Crystal	Symmetry	Case	Theory	Remark	Result
americium antimonide AmSb	R-3m	-	PBEsol+SOC	-	density of electronic states g(E) within roughly 0.4 eV on either side of the Fermi level 1.987 states/eV per atom; highest spin magnetic moment among all atomic sites 5.952 μB; maximum absolute local orbital moment 1.081 μB
barium zirconium titanium oxide Ba4Zr3TiO12	P4/mmm	-	DFT-r2SCAN	-	elastic tensor component C11 317 GPa; elastic tensor component C12 89.9 GPa; elastic tensor component C13 89.9 GPa; elastic tensor component C33 319 GPa; elastic tensor component C44 97.5 GPa; elastic tensor component C66 97.9 GPa
Fm-3m BaF2(111) on P-3m1 TiS2(0001)	-	-	r2SCAN+rVV10 with HSE06 band edges	-	hole barrier from BaF2 into TiS2 -2.77 eV; electron barrier from TiS2 into BaF2 5.45 eV
InSb(100) [F-43m] with a ZrN(100) [Fm-3m] overlayer	-	-	r2SCAN+rVV10 with HSE06 band edges	this method failed a lab check: a barrier's change between two metals on one substrate	barrier height ΦBn -0.0741 eV; barrier height ΦBp 0.163 eV
Er-124 (Ba2Cu4ErO8)	-	-	DFT-r2SCAN	-	ħω_p 2.41 eV; root-mean-square Fermi velocity 4.48 ×10⁵ m/s; figure of merit ρ0λ 39.4 ×10⁻¹⁶ Ω m²; lowest plasma frequency ωp 0.54 eV; Drude plasma energy (maximum over directions) 3.98 eV; resistivity × MFP along the best axis 14.9 ×10⁻¹⁶ Ω m²
Y3Ni2Ga7	Cmmm	(001) surface, no spin	DFT-r2SCAN	-	surface energy σ 1.43 J/m²
intermetallic HfMnRuRh	F-43m	-	r2SCAN + SOC	-	orbital moment μL of Hf with magnetisation parallel to [1 −1 1] -0.002 μB
intermetallic Ca3Fe2Ni4	C2/m	-	DFT-r2SCAN	-	PDOS(EF) of calcium 3d orbitals per eV per atom of Ca 0.26; PDOS(EF) of iron 3d orbitals per eV per atom of Fe 0.82; PDOS(EF) of nickel 3d orbitals per eV per atom of Ni 0.45
CSi7Sn8	R3m	pressurized to 2 GPa	GFN1-xTB (tight binding)	-	mean atomic volume 24.5 A^3/atom
3C-SiC	F-43m	B on C's site next to a vacancy of Si	DFT-HSE06	B_C–v_Si(-1) can rearrange into a lower defect; v_Si can rearrange into a lower defect	binding energy (energy released on pairing) for (B_C–v_Si)′ from B_C′ + v_Si^{×} 1.43 eV
intermetallic SrAlSn3	C2/m	-	DFT-r2SCAN	-	worst-axis resistivity scaling figure of merit ρ0 × λ 55.7 ×10⁻¹⁶ Ω m²
SrLa2Cu2O7	I4mm	-	DFT-r2SCAN	-	maximum local moment m_max 0.71 μB; magnetic polarization J 0.00 T; E(lowest non-FM order) − E(FM) -83 meV per magnetic atom
Fm-3m NaBr(100) on P63mc CdS(10-10)	-	-	r2SCAN+rVV10 with HSE06 band edges	-	hole barrier from NaBr into CdS -0.923 eV; electron barrier from CdS into NaBr 2.22 eV
ordered Hf1.5Ti0.5Zn	P4/mmm	-	DFT-r2SCAN	-	magnetic moment 0.00 μ_B/atom
intermetallic MgAu5Bi	P4/mmm	-	DFT-HSE06	-	calculated energy gap including spin-orbit interaction 0.00 eV
AlB2-type NbB2	P6/mmm	Ru substituting for Nb, 12.5% Ru	vdW-DF-cx	-	density of electronic states g(E) within roughly 0.4 eV on either side of the Fermi level 0.333 states/eV per atom